Computed values

We ran r²SCANh, of the electrons alone, at long wavelengths on Li₃Ba₂NbN₄ (C2/c) and found that its n_max − n_min is 0.046 and its n is 2.295.

We ran r2SCAN meta-GGA on K3NaHf2S6 (C2/m) and found that its E above hull is 0.0 meV atom⁻¹, its E_coh is 4.58 eV per atom, its theoretical density is 4.01 g/cc and its SOC-corrected formation energy is -1.742 eV per atom.

When Ga(OH)2F (P-1) (against: InP) is calculated with DD-RSH-CAM, the theoretical band gap energy Eg from DD-RSH-CAM is 8.51 eV.

When Ag₂RhCu (P4mm) is calculated with PET-OMat-S (machine-learned potential), the polycrystalline shear modulus in the Voigt-Reuss-Hill approximation is 40.93 GPa, the VRH-averaged elastic modulus E is 110.8 GPa, the elastic stiffness c11 is 181.0 GPa, the elastic stiffness c12 is 90.12 GPa, the elastic stiffness c13 is 111.5 GPa and the elastic stiffness c33 is 146.0 GPa.

When MnFe₂InC (C2/m) is calculated with r2SCAN meta-GGA, the atomic volume is 13 Å3/atom.

We ran r2SCAN meta-GGA on LiC₂Se₂ (C2/m) (remark: without LO-TO splitting) and found that its highest optical phonon frequency at Γ is 1436 cm-1.

We ran r2SCAN meta-GGA on Sc₃Ru₄Sn (R3̄m) and found that its unscreened intraband plasma energy is 4.07 eV, its lowest plasmon frequency is 12.96 eV, its αs (opaque sample) is 44 %, its daylight transmittance of a 10 nm film is 30 %, its hyperbolic window width is 0.00 eV and its mean imaginary part of the interband dielectric function from 800 to 2500 nm is 39.

When K₃LuBrCl₅ (P1) is calculated with r2SCAN meta-GGA, the lowest optical phonon frequency at Γ (imaginary shown as negative) is 35.21 cm-1, the mean clamped-ion dielectric constant is 2.441 and the n∞ (orientational average) is 1.562.

We ran r2SCAN meta-GGA on the interchange of one Ge atom and one Si atom in Ge₃Si₂O(PO₄)₆ (P3̄1c) (charge: 0) and found that its defect formation energy E_form of a closely spaced antisite pair is 0.78 eV.

When B2 RhAl (Pm3̄m) (-1% biaxial strain in the (111) plane) is calculated with HSE06 hybrid DFT, the atomic volume is 13 Å3/atom.

When Te substituting for Nb in fergusonite YNbO4 (C2/c) (1 in 8) is calculated with r2SCAN meta-GGA, the substitution energy E_sub is 7.8 eV.

When Zr₂FePdSb₂ (I4̄2d) is calculated with r2SCAN meta-GGA, the slope of Eg versus pressure is 5.1 meV/GPa, the theoretical V(dE_g/dV) is -0.70 eV, the theoretical volume deformation potential of the minimum direct band gap is -1.49 eV and the hydrostatic bulk modulus is 138 GPa.